{"compound": "hexagonal Sc6CrSb2", "space_group": "P-62m", "method": "r2SCAN", "E_f [eV per atom]": -0.59}
{"compound": "LiInAl2Cl8", "space_group": "P-3m1", "method": "r²SCAN+rVV10", "E_f [eV per atom]": -1.73}
{"compound": "tetragonal PdGa2F5", "space_group": "P4/mmm", "method": "OFR2", "remark": "doubtful: it includes the strain energy of another functional's geometry", "E_f [eV per atom]": -1.30}
{"compound": "orthorhombic Ca2GaAl3", "space_group": "Pmm2", "method": "r2SCAN", "E_f [eV per atom]": -0.36}